| Compound | Space group | Theory | Result |
|---|---|---|---|
| intermetallic CaLa₂In₂ | P4/mbm | r2SCAN | mean Ca Bader volume 20.1 Å3; mean La Bader volume 29.8 Å3; mean In Bader volume 43.8 Å3 |
| Y₈GeBi₃Te₄ | R3̄m | r²SCAN+rVV10 | mean Y Bader volume 17.2 Å3; mean Ge Bader volume 37.4 Å3; mean Bi Bader volume 42.9 Å3; mean Te Bader volume 42.0 Å3 |